Calculated properties

Compound; Space group; Theory; Result
CuNbTe2; P21/m, no. 11; r2SCAN meta-GGA; "Te a-axis RMS displacement at 298 K 0.083 Å; Te rms displacement from equilibrium along b, ⟨u_b²⟩^(1/2), at 298 K 0.084 Å; rms thermal displacement of Te atoms parallel to c at 298 K 0.079 Å"
Al2Br8Ti; Pnnm, no. 58; r²SCAN+U+rVV10; "Br a-axis RMS displacement at 298 K 0.152 Å; Br rms displacement from equilibrium along b, ⟨u_b²⟩^(1/2), at 298 K 0.164 Å; rms thermal displacement of Br atoms parallel to c at 298 K 0.187 Å"
CrSnRuO6; P42nm; r²SCAN+U; "rms thermal displacement of O atoms parallel to c at 298 K 0.062 Å; 298 K rms displacement ⟨u_⊥c²⟩^(1/2) of oxygen atoms 0.075 Å"
BaCr4S7; P21/c, no. 14; r2SCAN meta-GGA; "Ba a-axis RMS displacement at 298 K 0.129 Å; Ba rms displacement from equilibrium along b, ⟨u_b²⟩^(1/2), at 298 K 0.111 Å; rms thermal displacement of Ba atoms parallel to c at 298 K 0.143 Å; Cr a-axis RMS displacement at 298 K 0.084 Å; Cr rms displacement from equilibrium along b, ⟨u_b²⟩^(1/2), at 298 K 0.076 Å; rms thermal displacement of Cr atoms parallel to c at 298 K 0.076 Å"
Be2Er2GeO7; P-421m, no. 113; r2SCAN meta-GGA; "rms thermal displacement of Er atoms parallel to c at 298 K 0.066 Å; 298 K rms displacement ⟨u_⊥c²⟩^(1/2) of erbium atoms 0.064 Å; rms thermal displacement of Be atoms parallel to c at 298 K 0.067 Å; 298 K rms displacement ⟨u_⊥c²⟩^(1/2) of beryllium atoms 0.071 Å; rms thermal displacement of Ge atoms parallel to c at 298 K 0.058 Å; 298 K rms displacement ⟨u_⊥c²⟩^(1/2) of germanium atoms 0.056 Å"
Ag2SnTe2S; Cmc21; r²SCAN+rVV10; "Ag a-axis RMS displacement at 298 K 0.216 Å; Ag rms displacement from equilibrium along b, ⟨u_b²⟩^(1/2), at 298 K 0.205 Å; rms thermal displacement of Ag atoms parallel to c at 298 K 0.198 Å; Sn a-axis RMS displacement at 298 K 0.130 Å; Sn rms displacement from equilibrium along b, ⟨u_b²⟩^(1/2), at 298 K 0.131 Å; rms thermal displacement of Sn atoms parallel to c at 298 K 0.125 Å"
CsAlF4·2H2O; C2/c, no. 15; r2SCAN meta-GGA; "O a-axis RMS displacement at 298 K 0.134 Å; O rms displacement from equilibrium along b, ⟨u_b²⟩^(1/2), at 298 K 0.175 Å; rms thermal displacement of O atoms parallel to c at 298 K 0.127 Å; H a-axis RMS displacement at 298 K 0.158 Å; H rms displacement from equilibrium along b, ⟨u_b²⟩^(1/2), at 298 K 0.187 Å; rms thermal displacement of H atoms parallel to c at 298 K 0.160 Å"
KZnCrF6; P-31c; r²SCAN+U; "rms thermal displacement of K atoms parallel to c at 298 K 0.114 Å; 298 K rms displacement ⟨u_⊥c²⟩^(1/2) of potassium atoms 0.142 Å; rms thermal displacement of Zn atoms parallel to c at 298 K 0.137 Å; 298 K rms displacement ⟨u_⊥c²⟩^(1/2) of zinc atoms 0.101 Å; rms thermal displacement of Cr atoms parallel to c at 298 K 0.122 Å; 298 K rms displacement ⟨u_⊥c²⟩^(1/2) of chromium atoms 0.096 Å"
NaS2Sm; R-3m, no. 166; r2SCAN meta-GGA; "rms thermal displacement of Na atoms parallel to c at 298 K 0.125 Å; 298 K rms displacement ⟨u_⊥c²⟩^(1/2) of sodium atoms 0.141 Å; rms thermal displacement of Sm atoms parallel to c at 298 K 0.102 Å; 298 K rms displacement ⟨u_⊥c²⟩^(1/2) of samarium atoms 0.080 Å; rms thermal displacement of S atoms parallel to c at 298 K 0.096 Å; 298 K rms displacement ⟨u_⊥c²⟩^(1/2) of sulfur atoms 0.090 Å"
tavorite LiFe(SO4)F; P-1; r²SCAN+U; "S a-axis RMS displacement at 298 K 0.079 Å; S rms displacement from equilibrium along b, ⟨u_b²⟩^(1/2), at 298 K 0.098 Å; rms thermal displacement of S atoms parallel to c at 298 K 0.104 Å; O a-axis RMS displacement at 298 K 0.109 Å; O rms displacement from equilibrium along b, ⟨u_b²⟩^(1/2), at 298 K 0.128 Å; rms thermal displacement of O atoms parallel to c at 298 K 0.132 Å"
Cu2MgSnSe4; P-42m; r2SCAN meta-GGA; "rms thermal displacement of Cu atoms parallel to c at 298 K 0.146 Å; 298 K rms displacement ⟨u_⊥c²⟩^(1/2) of copper atoms 0.137 Å; rms thermal displacement of Mg atoms parallel to c at 298 K 0.124 Å; 298 K rms displacement ⟨u_⊥c²⟩^(1/2) of magnesium atoms 0.118 Å; rms thermal displacement of Sn atoms parallel to c at 298 K 0.100 Å; 298 K rms displacement ⟨u_⊥c²⟩^(1/2) of tin atoms 0.102 Å"
CrGaO6V2; R3, no. 146; r²SCAN+U; "rms thermal displacement of Ga atoms parallel to c at 298 K 0.067 Å; 298 K rms displacement ⟨u_⊥c²⟩^(1/2) of gallium atoms 0.062 Å; rms thermal displacement of Cr atoms parallel to c at 298 K 0.059 Å; 298 K rms displacement ⟨u_⊥c²⟩^(1/2) of chromium atoms 0.056 Å; rms thermal displacement of V atoms parallel to c at 298 K 0.061 Å; 298 K rms displacement ⟨u_⊥c²⟩^(1/2) of vanadium atoms 0.058 Å"
FeGa2Zr6; P-62m, no. 189; r2SCAN meta-GGA; "rms thermal displacement of Zr atoms parallel to c at 298 K 0.087 Å; 298 K rms displacement ⟨u_⊥c²⟩^(1/2) of zirconium atoms 0.081 Å; rms thermal displacement of Fe atoms parallel to c at 298 K 0.082 Å; 298 K rms displacement ⟨u_⊥c²⟩^(1/2) of iron atoms 0.095 Å; rms thermal displacement of Ga atoms parallel to c at 298 K 0.119 Å; 298 K rms displacement ⟨u_⊥c²⟩^(1/2) of gallium atoms 0.080 Å"
ThOTe; P4/nmm; r²SCAN+rVV10; "rms thermal displacement of Th atoms parallel to c at 298 K 0.080 Å; 298 K rms displacement ⟨u_⊥c²⟩^(1/2) of thorium atoms 0.063 Å; rms thermal displacement of O atoms parallel to c at 298 K 0.085 Å; 298 K rms displacement ⟨u_⊥c²⟩^(1/2) of oxygen atoms 0.080 Å; rms thermal displacement of Te atoms parallel to c at 298 K 0.083 Å; 298 K rms displacement ⟨u_⊥c²⟩^(1/2) of tellurium atoms 0.075 Å"
Cl8CrLi5; Cmmm, no. 65; r²SCAN+U; "Li a-axis RMS displacement at 298 K 0.171 Å; Li rms displacement from equilibrium along b, ⟨u_b²⟩^(1/2), at 298 K 0.169 Å; rms thermal displacement of Li atoms parallel to c at 298 K 0.160 Å; Cr a-axis RMS displacement at 298 K 0.108 Å; Cr rms displacement from equilibrium along b, ⟨u_b²⟩^(1/2), at 298 K 0.098 Å; rms thermal displacement of Cr atoms parallel to c at 298 K 0.101 Å"
BaCu2S2; Pnma; r2SCAN meta-GGA; "S a-axis RMS displacement at 298 K 0.095 Å; S rms displacement from equilibrium along b, ⟨u_b²⟩^(1/2), at 298 K 0.087 Å; rms thermal displacement of S atoms parallel to c at 298 K 0.085 Å"